monoclinic Ca<sub>3</sub>Li<sub>4</sub>In<sub>2</sub> [C2/m, No. 12]
functional: DFT-r2SCAN
unit cell volume: 442.4 Å³
number of formula units Z: 2

double perovskite La<sub>2</sub>ZnRhO<sub>6</sub>
functional: DFT-PBE
unit cell volume (Z = 2): 256.0 Å³

tetragonal KAlF<sub>2</sub>Cl<sub>2</sub> [P4/mmm, No. 123]
functional: HSE03
unit cell volume (Z = 1): 110.6 Å³

dwornikite (NiSO<sub>4</sub>·H<sub>2</sub>O)
functional: RPBE
unit cell volume: 378.4 Å³
number of atoms in the cell: 36

Ag2PbSiS4 [Ama2]
functional: DFT-r2SCAN
unit cell volume: 706.6 Å³
number of atoms in the cell: 32
volume per atom: 22.08 Å³

Y2O3 [P-421c]
functional: DFT-PBE
unit cell volume (20 atoms): 362.7 Å³

tetragonal Fe<sub>2</sub>SiGe [P4/mmm, No. 123]
functional: MACE-MPA-0 (machine-learned potential)
unit cell volume: 43.73 Å³
number of formula units Z: 1

VNi12Ge3 [P4/mmm]
functional: DFT-r2SCAN
unit cell volume: 175.7 Å³
number of atoms in the cell: 16